* Co2BaN2 [I4/mcm, tetragonal]: r²SCAN plasma frequency ω_p 1.96 eV, rms electron group velocity at E_F 3.37 ×10⁵ m/s, ρ_0λ product 49.1 ×10⁻¹⁶ Ω m², ħω_p,min 0.68 eV, maximum Drude plasma frequency 2.35 eV, electrical resistivity times electron mean free path (ρ·λ) for transport along the best axis 36.1 ×10⁻¹⁶ Ω m²
* RhNb2Zr2 [I4/mmm, tetragonal]: r²SCAN plasma frequency ω_p 4.59 eV, rms electron group velocity at E_F 3.95 ×10⁵ m/s, ρ_0λ product 9.96 ×10⁻¹⁶ Ω m², ħω_p,min 3.02 eV, maximum Drude plasma frequency 5.20 eV, electrical resistivity times electron mean free path (ρ·λ) for transport along the best axis 7.85 ×10⁻¹⁶ Ω m²
* YPdAl3 [Pnma]: r²SCAN plasma frequency ω_p 3.75 eV, rms electron group velocity at E_F 5.32 ×10⁵ m/s, ρ_0λ product 19.6 ×10⁻¹⁶ Ω m², ħω_p,min 2.16 eV, maximum Drude plasma frequency 5.30 eV, electrical resistivity times electron mean free path (ρ·λ) for transport along the best axis 10.0 ×10⁻¹⁶ Ω m²
* Al3AuHf2 [Fmmm, orthorhombic]: r²SCAN plasma frequency ω_p 2.62 eV, rms electron group velocity at E_F 4.09 ×10⁵ m/s, ρ_0λ product 31.7 ×10⁻¹⁶ Ω m², ħω_p,min 2.19 eV, maximum Drude plasma frequency 3.24 eV, electrical resistivity times electron mean free path (ρ·λ) for transport along the best axis 21.4 ×10⁻¹⁶ Ω m²